Crystal  Space group  Theory  Result
MgNiGa<sub>4</sub>  #63  r2SCAN meta-GGA  E_above_hull 41 meV/atom; cohesive energy per atom 3.17 eV/atom; electronic density of states at the Fermi level N(E<sub>F</sub>) 0.30 per eV per atom; band-structure Sommerfeld coefficient γ<sub>band</sub> 4.26 mJ/(mol K²); crystallographic density D<sub>x</sub> 6.24 g/cm^3
Pt<sub>2</sub>AuIn  #123  r2SCAN meta-GGA  E_above_hull 11 meV/atom; cohesive energy per atom 4.67 eV/atom; electronic density of states at the Fermi level N(E<sub>F</sub>) 0.20 per eV per atom; band-structure Sommerfeld coefficient γ<sub>band</sub> 1.88 mJ/(mol K²); crystallographic density D<sub>x</sub> 17.39 g/cm^3; heat of formation with spin-orbit effects included -0.354 eV/atom